Calculated properties

Calculations on C12H14Cl2N4Pd2 [P2_1/c, #14] with r2SCAN+rVV10 yield a density of states effective mass for electrons of 9.3 mₑ, an effective DOS N_c (T = 300 K) of 7.1e+20 cm^-3, an energy separation to the next conduction band of 0.00 eV, an effective mass of holes of 6.1 mₑ, a density-of-states mass m_d* for holes of 7.4 mₑ and a valence band effective density of states N_v at 300 K of 5.1e+20 cm^-3.
Calculations on VW6Mo5 [Immm, #71] with DFT-r2SCAN yield a g(E_F) of 0.44 per eV per atom.